| crystal | space group | theory | magnetic moment [μB per formula unit] |
|---|---|---|---|
| Ni₃Rh₂Cu | Fddd | r²SCAN | 3.94 |